crystal	space group	case	theory	E_f [eV atom⁻¹]
Li6Mn2O7	C2/c	-	r²SCAN+U	-2.11
ordered Hf0.5Ti0.5Ir	Pmmm, No. 47	superlattice with a 3 + 3 repeat	SevenNet-l3i5 (machine-learned potential)	-0.88